Calculations on Sb substituting for Te (8-fold site) in Tl4PbTe3 (I4/mcm) (1 in 12) with rMS-RPBEl (remark: doubtful) yield a ΔE_sub of 1.16 eV. With DFT (r2SCAN), we obtain for Hf2SnGeO8 (Cmm2) a lattice constant a of 6.656 Å, a unit-cell parameter b of 6.665 Å, a c lattice constant of 6.282 Å, a mass per unit volume of 8.060 g/cm³ and an avg. NN distance rNN of 1.977 Å.